First-principles data

- trigonal Al3P2As [P3m1]: PET-OMAD-S (machine-learned potential) volume of the conventional unit cell 127.5 Å³, number of atoms in the cell 6
- monoclinic CdHg2SeTe2 [C2]: r²SCAN unit cell volume 377.7 Å³, number of formula units Z 2
- monoclinic La4Mg3Fe2 [P2/m]: r²SCAN volume of the conventional unit cell 251.5 Å³, number of formula units Z 1, volume per atom 27.95 Å³
- tetragonal CrPt4RhP [P4/mmm]: r²SCAN unit cell volume 103.8 Å³, number of formula units Z 1
- rhombohedral Pr3Pt2 [R-3]: r²SCAN cell volume (hexagonal axes, 45 atoms) 1223 Å³
- zinc-blende AlN: GGA-PBE unit cell volume 85.34 Å³, number of formula units Z 4
- trigonal Fr3HBr2 [P-3m1]: GGA-PBEsol volume of the conventional unit cell 262.4 Å³, number of atoms in the cell 6
- orthorhombic K2Zn2Te3 [Amm2]: r²SCAN unit cell volume 542.1 Å³, number of formula units Z 2
- cubic Zn4SeS3 [P-43m]: DFT-LDA unit cell volume 158.5 Å³, number of formula units Z 1, volume per atom 19.81 Å³
- Ti4NiPd [P4/mmm]: HSE unit cell volume (6 atoms) 90.82 Å³, volume per atom 15.14 Å³
- tetragonal TiZn2Al [P4/mmm]: GGA-PBEsol unit cell volume 58.10 Å³, number of formula units Z 1
- cubic Ca3TbAlTi3O12 [Ia-3]: B3LYP cell volume V (160 atoms) 2078 Å³
- rhombohedral CoRhAl5 [R3m]: PET-OMat-S (machine-learned potential) unit-cell volume (hexagonal axes, Z = 3) 308.4 Å³, volume per atom 14.68 Å³
- hexagonal K6CO [P-6m2]: MACE-MPA-0 (machine-learned potential) cell volume V 250.0 Å³, number of formula units Z 1, volume per atom 31.25 Å³
- hexagonal Hf5In [P-62m]: GGA-PBEsol volume of the conventional unit cell (Z = 1) 128.3 Å³
- orthorhombic ordered Cd0.5Hg0.25Zn0.25S [Pmm2]: MACE-MPA-0 (machine-learned potential) unit-cell volume (8 atoms) 198.5 Å³
- orthorhombic ordered Mg0.5Hg0.5Te [Pmn2_1]: r2SCAN+SOC cell volume (8 atoms) 275.5 Å³
- monoclinic ordered Ba0.5Sr0.5As2F8 [C2/m]: r2SCAN+D3(BJ) volume of the unit cell (44 atoms) 667.2 Å³
- high quartz (SiO2): SCAN volume of the unit cell (9 atoms) 122.4 Å³, volume per atom 13.60 Å³
- rhombohedral CdI2 [R-3m]: r2SCAN+D3(BJ)-ATM cell volume V (hexagonal axes, Z = 15) 1644 Å³
- cubic SrCaGe [F-43m]: GGA-PBEsol unit cell volume 399.0 Å³, number of atoms in the cell 12, volume per atom 33.25 Å³
- fcc Cs: MACE-MPA-0 (machine-learned potential) unit cell volume 527.3 Å³, number of atoms in the cell 4, volume per atom 131.8 Å³
- tetragonal W2B [I4/mcm]: r²SCAN unit cell volume (Z = 4) 147.2 Å³
- tetragonal MnFe4Co15 [P4/mmm]: GGA-PBEsol unit-cell volume (Z = 1) 207.9 Å³
- monoclinic Ni2AlSi [P2_1]: r²SCAN unit-cell volume 91.68 Å³, number of atoms in the cell 8, volume per atom 11.46 Å³
- monoclinic Cu2MnSnTeSe3 [Cm]: HSE unit cell volume 408.2 Å³, number of formula units Z 2
- hexagonal TiNi6B3 [P6_3mc]: r²SCAN volume of the unit cell (Z = 2) 190.8 Å³
- monoclinic MoOF4 [P2_1]: r2SCAN+D4 cell volume V (12 atoms) 167.2 Å³, volume per atom 13.93 Å³
- alpha-Mg3Bi2 [P-3m1]: r2SCAN+rVV10 conventional cell volume 137.9 Å³, number of atoms in the cell 5
- C27H20Br2O3 [P1]: r2SCAN+rVV10 unit cell volume 544.4 Å³, number of formula units Z 1
- CaSn2Te3 [P-3m1]: BEEF-vdW conventional cell volume (Z = 1) 206.0 Å³
- NbSiC2 [P3m1]: MACE-MPA-0 (machine-learned potential) unit-cell volume (12 atoms) 149.3 Å³